Sc2NbRu3 (Cmmm) was studied in r2SCAN meta-GGA, where its ω_p equals 5.04 eV, its RMS Fermi velocity equals 7.31 ×10⁵ m/s, its electrical resistivity times electron MFP equals 14.9 ×10⁻¹⁶ Ω m², its smallest principal plasma frequency equals 4.71 eV, its plasma frequency along the direction where it is highest equals 5.24 eV and its ρλ product along the best axis equals 13.7 ×10⁻¹⁶ Ω m².

Within r2SCAN meta-GGA, La2Pd8B (Amm2) is found to have an ω_p of 3.24 eV, an RMS Fermi velocity of 4.36 ×10⁵ m/s, an electrical resistivity times electron MFP of 23.0 ×10⁻¹⁶ Ω m², a smallest principal plasma frequency of 2.59 eV, a plasma frequency along the direction where it is highest of 3.76 eV and a ρλ product along the best axis of 18.0 ×10⁻¹⁶ Ω m².

Y2As (Pnma) was studied in r2SCAN+rVV10, where its ω_p equals 2.21 eV, its RMS Fermi velocity equals 3.02 ×10⁵ m/s, its electrical resistivity times electron MFP equals 31.1 ×10⁻¹⁶ Ω m², its smallest principal plasma frequency equals 2.19 eV, its plasma frequency along the direction where it is highest equals 2.23 eV and its ρλ product along the best axis equals 29.2 ×10⁻¹⁶ Ω m².

Within r2SCAN meta-GGA, MgRu2Al10 (Cmcm) is found to have an ω_p of 2.30 eV, an RMS Fermi velocity of 3.61 ×10⁵ m/s, an electrical resistivity times electron MFP of 36.8 ×10⁻¹⁶ Ω m², a smallest principal plasma frequency of 2.03 eV, a plasma frequency along the direction where it is highest of 2.43 eV and a ρλ product along the best axis of 32.6 ×10⁻¹⁶ Ω m².